Calculated properties

We ran DFT-r2SCAN on NiAs-type CoSb and found that its average vacancy-set energy is 1.30 eV.
When monoclinic In5Sn (No. 12) is calculated with DFT-r2SCAN, the unscreened Drude ħω_p is 8.95 eV, the smallest principal Drude plasma energy ħω_p is 8.36 eV, the lowest bulk plasmon energy is 11.62 eV, the plasmonic quality factor −ε1/ε2 at 633 nm is 1.4, the total solar absorptance of an opaque surface is 13 % and the VLT (10 nm film) is 13 %.
We ran r2SCAN with HSE06 band edges on In on S's site in RbIn5S8 (C2/m) (site 4i at 0.26 0 0.35) (remark: further charges may be stable) and found that its zero-phonon energy for hole capture at a centre of charge +1 is 1.42 eV, its relaxation energy for hole capture in charge state +1 is 0.50 eV, its mean energy of the phonons coupled to hole capture by a centre of charge +1 is 25 meV, its lower limit on the Huang–Rhys factor for hole capture by a center of charge +1 is 20.5, its classical NMP hole-capture barrier (initial charge state +1) is 0.41 eV and its photoluminescence peak energy for radiative recombination of a valence-band hole with the defect in charge state +1 is 0.91 eV.
When monoclinic NaErO2 (No. 15) is calculated with DFT-HSE06, the electronic contribution to the dielectric constant is 3.27, the refractive index is 1.81, the optical birefringence is 0.083, the normal-incidence reflectivity from ε∞ is 0.083 and the electronic dipole polarizability is 5.39 Å³ per formula unit.
We ran DFT-r2SCAN on rhombohedral Li2ReO3 (No. 167) and found that its mean atomic spin moment of rhenium including its induced spin density is 2.43 μ_B.
When cubic MgTi3N (No. 221) is calculated with DFT-r2SCAN, the electron occupation of the 3d subshell per titanium atom is 2.9, the band center ε_3d − EF of occupied Ti states is -1.71 eV, the electron occupation of the 2p subshell per nitrogen atom is 4.2 and the band center ε_2p − EF of occupied N states is -5.37 eV.
When trigonal K3AgMn2Cl8 (No. 164) is calculated with r2SCAN+U+rVV10, the VB1–VB2 splitting in the spin channel of the VBM is 0.19 eV.
When Al on Mg's site in geikielite (MgTiO3) (R-3) (in the growth that favours it most) is calculated with r2SCAN with HSE06 band edges (remark: further charges may be stable), the formation energy (charge +1, Fermi level at VBM) is -3.77 eV and the formation energy (charge 0, Fermi level at VBM) is 0.57 eV.
We ran DFT-r2SCAN on Ag6ZnAl2 (C2/c) and found that its main component Vzz of the EFG tensor at Zn is 0.64 ×10²¹ V/m², its electric field gradient asymmetry η at the zinc nucleus is 0.95, its magnitude of CQ(Zn) is 1.87 MHz, its highest Zn NQR frequency is 0.500 MHz, its main component Vzz of the EFG tensor at Al is -0.44 ×10²¹ V/m² and its electric field gradient asymmetry η at the aluminum nucleus is 0.23.
When a N–Cl defect pair (N_O–Cl_O) in cubic Cu2O (No. 224) is calculated with DFT-HSE06 (remark: Cl_O–N_O(-1) has rearranged away from the named sites; Cl_O–N_O can rearrange into a lower defect; the host may rearrange around Cl_O(-1)), the binding energy Eb for n-type limit, EF = Ec (positive if bound) is -0.20 eV.
We ran r2SCAN+rVV10 on the cubic HfN (100)/tetragonal CuPN2 (101) interface and found that its minimum interfacial distance is 1.96 Å and its potential step due to the interface dipole is -2.39 eV.
When rhombohedral Rb3CaCe3S8 (No. 166) is calculated with r2SCAN+rVV10, the current spin polarization is 100 %.
We ran r2SCAN+rVV10 on monoclinic K2NaErBr6 (No. 14) and found that its electron DOS mass mde is 11 m_0, its effective DOS Nc (T = 300 K) is 8.5e+20 per cm³, its energy separation to the next conduction band is 0.00 eV, its mh* is 8.0 m_0, its density-of-states mass md* for holes is 8.1 m_0 and its effective valence band density of states (300 K) is 5.8e+20 per cm³.
We ran DFT-r2SCAN on Sr2Ir2Zn3 (C2/m) and found that its unscreened Drude ħω_p is 3.64 eV, its smallest principal Drude plasma energy ħω_p is 2.51 eV, its lowest bulk plasmon energy is 11.65 eV, its plasmonic quality factor −ε1/ε2 at 633 nm is 0.44, its total solar absorptance of an opaque surface is 42 % and its VLT (10 nm film) is 37 %.
We ran DFT (LDA) on a (1 1 0)-oriented tetragonal Hf2NiAg3 surface (No. 99) (d_slab = 9.7 Å) and found that its density of states within about 0.2 eV of the Fermi energy is 0.670 states/eV per atom and its maximum local spin moment is 0.000 μ_B.
We ran vdW-DF3-opt2 on monoclinic H3PO4 (No. 14) and found that its ΔEf is -1.58 eV atom⁻¹. Experiment gives H3PO4 (P21/c) a formation enthalpy of -1279 kJ/mol (single crystal, 298.15 K, relative to white phosphorus).